When the (010) surface of Pb2CdSeTe2 (Imm2) (12.4 Å film) is calculated with DFT (r2SCAN), the calculated minimum direct band gap is 0.532 eV.